[r²SCAN] Co2PdNi intermetallic in P-6m2, (11-20) facet, 3.8 Å film: E_surf = 2.01 J/m^2
[r²SCAN] (101) MnCu2SiS4 surface in I-4 (remark: may be polar): E_surf = 0.58 J/m^2